## Cs9TaAs8I6 (P4), start: HSE06
G0W0@HSE06 results
smallest direct quasiparticle gap from G0W0 on top of HSE06: 3.78 eV
Eg^dir − Eg (HSE06+G0W0): 0.04 eV

## β-Ga2O3
G0W0@HSE06 results
smallest direct quasiparticle gap from G0W0 on top of HSE06: 5.44 eV
Eg^dir − Eg (HSE06+G0W0): 0.03 eV
observed: smallest direct gap = 4.9 eV (β, ARPES)